Calculated properties

Crystal	Symmetry	System	Theory	Remark	Result
SnMn$_2$S$_6$	P$\bar{3}$m1	-	r²SCAN+rVV10	-	wavenumber of the lowest-lying optical phonon at the Brillouin zone centre (negative if imaginary) 22.99 cm⁻¹
CsAu$_3$S$_2$	P$\bar{3}$m1	-	r²SCAN+rVV10	-	net magnetic moment μ 0.0 Bohr magnetons per atom
ScAlN$_2$ (100) [Pmc2$_1$] [wurtzite (11-20)]/HgCdTe$_2$ (100) [P$\bar{4}$m2] [zincblende (110)] junction	-	-	r²SCAN+rVV10	-	ideal work of separation 0.754 J/m²; d$_{min}$ (film–substrate) 2.17 Å; dipole potential step across the interface -1.81 eV
La$_2$Ni$_4$AgGe$_3$	P$\bar{4}$m2	-	r²SCAN	-	spectral reflectance R(λ) at 450 nm 43 %; spectral reflectance R(λ) at 550 nm 52 %; spectral reflectance R(λ) at 633 nm 56 %; spectral reflectance R(λ) at 650 nm 55 %
YSc2HfP4	P2/m	-	r²SCAN	-	minimum Sc–P interatomic distance 2.63 Å; minimum Hf–P interatomic distance 2.66 Å; minimum Y–P interatomic distance 2.74 Å
RbZn$_4$(BO$_3$)$_3$	P2/c	Be-on-B substitution (Be$_\text{B}$), Wyckoff position 2f (0.5, 0.65, 0.25)	r²SCAN with HSE06 band edges	further charges may be stable	ZPL energy for electron capture by the 0 charge state 3.59 eV; Franck–Condon shift for electron capture at charge 0 0.88 eV; average vibrational quantum for electron capture by a centre of charge 0 82 meV; lower bound on the Huang–Rhys factor S for electron capture in charge state 0 10.7; classical NMP barrier (e⁻ capture, initial charge state 0) 2.07 eV; luminescence band maximum for radiative capture of an electron by the defect with charge 0 2.70 eV
InAl$_4$S$_7$	Pmn2$_1$	-	r²SCAN	-	mean Bader basin volume V$_{Bader}$ of In 29.6 Å^3; mean Bader basin volume V$_{Bader}$ of Al 5.2 Å^3; mean Bader basin volume V$_{Bader}$ of S 33.9 Å^3
Ba$_2$ZnIn$_2$	C2/m	-	r²SCAN	-	modulus of rigidity (G) 14.8 GPa; elastic modulus (E) 37.6 GPa; Poisson ratio 0.27; calculated density 5.57 g/cm³; B 27.3 GPa; elastic anisotropy (universal index) 0.40
Eu2B5O9Br	Pnn2	-	r²SCAN	-	mean Bader basin volume V$_{Bader}$ of Eu 19.0 Å^3; mean Bader basin volume V$_{Bader}$ of B 1.3 Å^3; mean Bader basin volume V$_{Bader}$ of O 14.1 Å^3; mean Bader basin volume V$_{Bader}$ of Br 36.3 Å^3
KGeO$_6$I	P312	-	WC	-	wavenumber of the lowest-lying optical phonon at the Brillouin zone centre (negative if imaginary) 105.6 cm⁻¹
Al$_7$BN$_8$	Cm	As interstitial defect (As$_\text{i}$)	r²SCAN with HSE06 band edges	-	number of unpaired electrons (q = +5) 0.00; number of unpaired electrons (q = +3) 0.00; number of unpaired electrons (q = +2) 1; number of unpaired electrons (q = +1) 0.00; number of unpaired electrons (q = 0) 1; number of unpaired electrons (q = -1) 0.00
Pd$_4$Pt$_3$Au	C2/m	-	r²SCAN	-	plasma energy 4.68 eV; root-mean-square Fermi velocity 3.00 ×10⁵ m/s; ρλ 8.80 ×10⁻¹⁶ Ω m²; minimum plasma frequency 4.46 eV; largest principal plasma frequency 4.95 eV; product of resistivity and electron mean free path along the most favourable axis 7.96 ×10⁻¹⁶ Ω m²
ZnPdTeO6	P-31c	at 300 K	r²SCAN	-	frequency ω at which the normalized cumulative κ$_L$ reaches 50% 72 cm⁻¹; frequency ω at which the normalized cumulative κ$_L$ reaches 90% 202 cm⁻¹
Ag$_2$F (10$\bar{1}$0) [P$\bar{3}$m1]/Zr$_3$GeO$_8$ (101) [I$\bar{4}$2m] junction	-	-	r²SCAN+rVV10	-	d$_{min}$ (film–substrate) 2.05 Å; dipole potential step across the interface 0.46 eV
HfSn$_2$S$_6$	P$\bar{3}$1m	nanosheet, 3-layer-thick film	HSE06+D3	-	cleaving energy 0.2 J/m²
Fe$_4$Al$_3$	I4/mmm	-	PBEsol+DMFT	-	largest local d moment surviving at long times in the paramagnet 1.559 μ_B; maximum instantaneous local moment of a d shell 2.210 μ_B; ratio of the quasiparticle effective mass to the band mass 3.676
Sc3InY2N6	P3m1	-	PBEsol	-	computed energy band gap 0.4 eV
Fm-3m HfC(100) on Pnma SnS(100)	-	-	r²SCAN+rVV10 with HSE06 band edges	this method failed a lab check: a barrier's change between two metals on one substrate	electron injection barrier 0.681 eV; hole injection barrier 0.548 eV
monoclinic hafnium(IV) oxide	P2$_1$/c	Ti–Ca defect pair (Ti$_\text{Hf}$–Ca$_\text{Hf}$)	r²SCAN	the host may rearrange around Ca_Hf–Ti_Hf(+1); the host may rearrange around Ca_Hf–Ti_Hf(0)	(+/0) level relative to the valence band maximum -0.23 eV
trirutile-type Al$_2$TeO$_6$	-	electrons in the conduction band	r²SCAN + spin-orbit coupling	-	Seebeck coefficient at 300 K and a carrier concentration of 1e+18 cm⁻³ -393 uV/K; Seebeck coefficient at 300 K and a carrier concentration of 1e+19 cm⁻³ -203 uV/K; Seebeck coefficient at 300 K and a carrier concentration of 1e+20 cm⁻³ -64 uV/K
SrMg$_2$Pt$_4$Ge$_4$	I$\bar{4}$2m	-	r²SCAN	-	volume 20 A^3/atom
In$_2$BP$_3$O$_{12}$	P6$_3$/m	electrons in the conduction band	HSE06 + spin-orbit coupling	-	Seebeck coefficient at 300 K and a carrier concentration of 1e+18 cm⁻³ -419 uV/K; Seebeck coefficient at 300 K and a carrier concentration of 1e+19 cm⁻³ -227 uV/K; Seebeck coefficient at 300 K and a carrier concentration of 1e+20 cm⁻³ -76 uV/K
CaLaAg$_4$Si$_4$	P4/mmm	-	r²SCAN	-	density of states at the Fermi energy 0.26 per eV per atom
Mn$_3$Co$_4$Si	I4/mmm	(0 0 1) facet	r²SCAN	-	surface formation energy 2.3 J/m²